We ran DFT-HSE06 on HfV4W (F-43m) and found that its volume of the unit cell (Z = 4) is 356.1 Å³.